Computed values

Compound	Space group	System	Theory	Remark	Lowest q = 0 optical phonon frequency ν_opt (minus sign if imaginary) [cm-1]
C49 TiSi2	Cmcm	+3% strain applied along the [001] axis	r²SCAN	-	194.7
AlInO2	Cm	-	r2SCAN+rVV10	-	37.69
AlTlBi2	I-42d	-	SevenNet-0 (machine-learned potential)	-	34.39
rhombohedral Ca3SiO5	R3m	under biaxial strain of -1.2% in the (10-10) plane	rigid-ion Morse (force field)	-	32.14
VAu	P4/mmm	-	MACE-MPA-0 (machine-learned potential)	-	121.2
Ga2Nb6C	I4/mmm	-	PET-OMat-S (machine-learned potential)	-	31.95
Pt2Mo-type Ni2V	Immm	under biaxial strain of -0.8% in the (010) plane	MEAM (force field)	doubtful: it relaxed to a cell whose proportions differ from the given one's by over 8%	241.2
Zn2Hg3Se5	R3m	-	Stillinger-Weber (force field)	-	27.43